Calculated properties

Compound & Space group & Functional & Result \\
\hline
YSnTe & #129 & r²SCAN+rVV10 & shear modulus G 36.5 GPa; Young modulus 91.5 GPa; Poisson coefficient 0.25; density 6.66 g cm⁻³; K 60.6 GPa; universal elastic anisotropy index 0.70 \\
MgNb$_{3}$Fe$_{8}$ & #156 & r2SCAN meta-GGA & shear modulus G 86 GPa; Young modulus 214 GPa \\